Computed values

MnLa₃ON₄ (I4/mcm, tetragonal)
functional: r²SCAN+U
unit cell volume (Z = 4): 525.2 Å³

AuK₂P (Cmcm, orthorhombic)
functional: DFT-r2SCAN
cell volume V: 448.2 Å³
number of formula units Z: 4
volume per atom: 28.01 Å³

TiTaC2 (R-3m)
functional: DFT-PBEsol
cell volume V (hexagonal axes, 24 atoms): 251.3 Å³

InScYN₃ (P3m1, trigonal)
functional: DFT-PBEsol
unit cell volume (Z = 1): 75.76 Å³